Calculated properties

crystal, space group, system, method, result
Y4Fe3CoB4, P-4m2, -, "PBEsol+DMFT at 600 K with a fixed double counting, paramagnetic", paramagnetic DMFT band gap 0.0 eV; effective mass enhancement from dynamical mean-field theory 1.54; DMFT electronic specific heat coefficient per formula unit 56.0 mJ/(mol K²); maximum instantaneous local moment along a single axis (DMFT) 1.91 μ_B; maximum single-axis long-lived local moment of the paramagnetic phase from DMFT 0.81 μ_B
Cr3Ru4Zn, Im-3m, "j: 0.55, double counting: fixed, bands: pbesol, kelvin: 600", "PBEsol+DMFT at 600 K with J = 0.55 eV and a fixed double counting, paramagnetic", paramagnetic DMFT band gap 0.0 eV; effective mass enhancement from dynamical mean-field theory 1.61; DMFT electronic specific heat coefficient per formula unit 47.9 mJ/(mol K²); maximum single-axis long-lived local moment of the paramagnetic phase from DMFT 0.87 μ_B; maximum instantaneous local moment along a single axis (DMFT) 2.11 μ_B
TiTa5C6, C2/m, -, "r2SCAN+DMFT at 600 K with a fixed double counting, paramagnetic", paramagnetic DMFT band gap 0.0 eV; effective mass enhancement from dynamical mean-field theory 1.02; DMFT electronic specific heat coefficient per formula unit 9.1 mJ/(mol K²); maximum instantaneous local moment along a single axis (DMFT) 1.49 μ_B; maximum single-axis long-lived local moment of the paramagnetic phase from DMFT 0.04 μ_B
Sc3PtAl3Si2, P-62m, -, "r2SCAN+DMFT at 600 K with a fixed double counting, paramagnetic", paramagnetic DMFT band gap 0.0 eV; effective mass enhancement from dynamical mean-field theory 1.00; maximum instantaneous local moment along a single axis (DMFT) 0.88 μ_B; maximum single-axis long-lived local moment of the paramagnetic phase from DMFT 0.00 μ_B
V3C2, Cmcm, -, "PBEsol+DMFT at 600 K with a fixed double counting, paramagnetic", paramagnetic DMFT band gap 0.0 eV; effective mass enhancement from dynamical mean-field theory 1.21; DMFT electronic specific heat coefficient per formula unit 6.7 mJ/(mol K²); maximum instantaneous local moment along a single axis (DMFT) 1.78 μ_B; maximum single-axis long-lived local moment of the paramagnetic phase from DMFT 0.12 μ_B
Ti5Sb, Cmmm, -, "r2SCAN+DMFT at 600 K with a fixed double counting, paramagnetic", paramagnetic DMFT band gap 0.0 eV; effective mass enhancement from dynamical mean-field theory 1.31; DMFT electronic specific heat coefficient per formula unit 23.4 mJ/(mol K²); equal-time local moment from DMFT 1.682 μ_B; long-time local moment from DMFT 0.46 μ_B
Ni2FeSn, Fm-3m, "double counting: fixed, bands: r2scan, kelvin: 600", "r2SCAN+DMFT at 600 K with a fixed double counting, paramagnetic", paramagnetic DMFT band gap 0.0 eV; maximum single-axis long-lived local moment of the paramagnetic phase from DMFT 2.52 μ_B; maximum instantaneous local moment along a single axis (DMFT) 2.72 μ_B
Ba5LaRu2Nb8O30, P4/m, "double counting: following, bands: pbesol, kelvin: 600", "PBEsol+DMFT at 600 K, paramagnetic", paramagnetic DMFT band gap 0.0 eV; effective mass enhancement from dynamical mean-field theory 1.56; DMFT electronic specific heat coefficient per formula unit 13.9 mJ/(mol K²); maximum single-axis long-lived local moment of the paramagnetic phase from DMFT 0.44 μ_B; maximum instantaneous local moment along a single axis (DMFT) 1.49 μ_B